Calculated properties

## VAg3Se4 (space group P-43m, cubic)
AM05+U results
remark: doubtful
mean electron mass: 2.33 m_e

## C17H18Br2N2O (space group C2/c, monoclinic)
HSE06 results
computed band gap: 2.90 eV

## Ni2Pt5 (space group I4/mmm, tetragonal)
PBEsol results
density of states within about 0.2 eV of the Fermi level: 1.727 states/eV per atom
spin polarisation near the Fermi level: -14.94 %
largest spin moment on one atom: 0.601 μB

## CdSe (space group P6_3/mmc, hexagonal), C2/m starting geometry
SCAN+rVV10 results
energy relative to the NiAs type structure: -20.01 meV/atom

## Al2Ir2La (space group P4/nmm, tetragonal), (201) face
r2SCAN results
work function: 3.78 eV

## Sr2NiSb2 (space group C2/m)
r²SCAN+rVV10 results
mean interband ε2 from 800 to 2500 nm: 9.3

## GdYBiSc3O6(O2)3 (space group P1)
r2SCAN results
density: 5.94 g/cm³
energy above competing phases: 143 meV/atom
cohesive energy: 5.86 eV/atom

## HfBeSi (space group P63/mmc)
r2SCAN results
computed band gap: 0.00 eV

## SnMgBa (space group P4/nmm, tetragonal)
r2SCAN results
remark: metallic, and in good metals electrons carry most of the heat
bulk over shear modulus: 1.47
longitudinal sound speed: 3.67 km/s
transverse sound speed: 2.19 km/s
mean sound speed: 2.42 km/s
Debye temperature: 224 K
minimum lattice thermal conductivity: 0.43 W/(m K)

## Na4BiSc3S8 (space group R-3m)
r2SCAN results
distance to the next valence band: 0.63 eV

## LuLiS2 (space group R-3m, rhombohedral), -4.5% isotropic strain within the (0001) plane
r2SCAN results
mean electron mass: 0.41 m_e

## Pt6GaSi (space group I-42m)
r2SCAN results
volume: 14.9 Å³/atom

## ScHfC2N5 (space group P-1, triclinic)
r²SCAN+rVV10 results
net moment: 0.00 μB/atom

## Zn8Sr3 (space group Immm, orthorhombic)
r2SCAN results
shear modulus: 19 GPa
Young's modulus: 51 GPa

## NpPdI6 (space group C2/m, monoclinic)
r²SCAN+rVV10 results
mean Bader basin volume (Pd): 19.9 Å³
mean Bader basin volume (Np): 21.5 Å³
mean Bader basin volume (I): 45.1 Å³

## Pd9AgBi2 (space group P4/mmm)
r2SCAN results
electrons per atom (filled shells, Bi 6p): 2.9
band centre from the Fermi level (filled shells, Bi 6p): -4.52 eV

## CoGa3 on a GaSb (001) substrate
r²SCAN with HSE06 band edges results
remark: this method failed its lab check
electron barrier: 0.37 eV
hole barrier: 0.17 eV

## ZnInGaTe4 (space group I-4)
r²SCAN+rVV10 results
computed least direct gap slope with log volume: -2.16 eV
hydrostatic bulk modulus: 33.6 GPa

## AlGaZnF6 (space group P312, trigonal)
r2SCAN results
vibrational free energy (50 K): 51 meV/atom
vibrational free energy (100 K): 48 meV/atom
vibrational free energy (200 K): 33 meV/atom
vibrational free energy (298 K): 10 meV/atom
vibrational free energy (600 K): -100 meV/atom
vibrational free energy (1000 K): -302 meV/atom

## Sr3B2O6 (space group R-3c, rhombohedral)
r2SCAN results
electronic permittivity: 2.94
lowest optical vibration at Γ: 48 cm⁻¹
highest vibration at Γ, with the longitudinal shift: 1329 cm⁻¹
mean frequency of the polar vibrations: 158 cm⁻¹
least principal static permittivity: 8.33

## Y2ScHfP4 (space group P2/m)
r2SCAN results
states at the Fermi level per eV per atom of its element (Y 4d): 0.25
states at the Fermi level per eV per atom of its element (Sc 3d): 0.26
states at the Fermi level per eV per atom of its element (Hf 5d): 0.40
states at the Fermi level per eV per atom of its element (P 3p): 0.074

## VNb2C2 (space group C2/m, monoclinic)
r2SCAN results
remark: metallic, and in good metals electrons carry most of the heat
electronic thermal conductivity by Wiedemann Franz at 300 K: 28 W/(m K)
bulk over shear modulus: 1.70
longitudinal sound speed: 7.69 km/s
transverse sound speed: 4.42 km/s
mean sound speed: 4.91 km/s
Debye temperature: 635 K
minimum lattice thermal conductivity: 1.7 W/(m K)

## RhTi (space group P4/mmm, tetragonal)
vdW-DF3-opt2 results
energy of formation: -0.75 eV/atom
experimental value: RhTi (phase not stated): formation enthalpy -143 kJ/mol, or -0.741 eV/atom (calorimetry at 1400 K, high-temperature mixing calorimetry)

## AlNiY2O6 (space group P2_1/c, monoclinic)
r²SCAN+U results
elastic constant (C11): 312 GPa
elastic constant (C12): 138 GPa
elastic constant (C13): 144 GPa
elastic constant (C22): 264 GPa
elastic constant (C23): 119 GPa
elastic constant (C33): 334 GPa

## Zn3Au4AgSr2 (space group P-4m2, tetragonal)
r2SCAN results
absorption of a small sphere in water (400 to 700 nm): 25 μm²/μm³
absorption of a small sphere in water (700 to 1350 nm): 3.8 μm²/μm³

## TaMoS4 (space group P-6m2, hexagonal)
revTPSS results
computed band gap: 0.00 eV

## Sr3BiO (space group Pm-3m)
PET-OMAD-S (machine-learned potential) results
shear modulus (Hill average): 21.17 GPa
Young's modulus (Hill average): 53.57 GPa
elastic constant C11: 57.32 GPa
elastic constant C12: 28.38 GPa
elastic constant C44: 27.32 GPa
Poisson's ratio (Hill average): 0.265

## ZnPt5Ti4 (space group P4/mmm, tetragonal)
r2SCAN results
volume: 15.1 Å³/atom

## cubic NaCl (100)/cubic CsPbCl3 (100) interface
r²SCAN+rVV10 results
work of separation: 0.359 J/m²
shortest distance across: 2.94 Å
interface dipole: -0.130 eV

## Cu(C2SO4F3)2·4H2O (space group P-1, triclinic)
r²SCAN+U+rVV10 results
electrons per atom (filled shells, Cu 3d): 9.2
band centre from the valence band top (filled shells, Cu 3d): -2.76 eV
electrons per atom (filled shells, H 1s): 0.4
band centre from the valence band top (filled shells, H 1s): -6.96 eV
electrons per atom (filled shells, C 2p): 1.8
band centre from the valence band top (filled shells, C 2p): -6.65 eV

## K5AuO2Se (space group P4/mmm)
r²SCAN+rVV10 results
bulk over shear modulus: 2.17
longitudinal sound speed: 3.72 km/s
transverse sound speed: 1.99 km/s
mean sound speed: 2.22 km/s
Debye temperature: 218 K
minimum lattice thermal conductivity: 0.47 W/(m K)

## BaRu(AsO4)2 (space group P-3)
r2SCAN results
quadrupole coupling size (Ru): 214 MHz
highest NQR line (Ru): 61.7 MHz
field gradient Vzz (As): -6.34 ×10²¹ V/m²
field gradient's asymmetry (As): 0.41
quadrupole coupling size (As): 47.7 MHz
highest NQR line (As): 24.5 MHz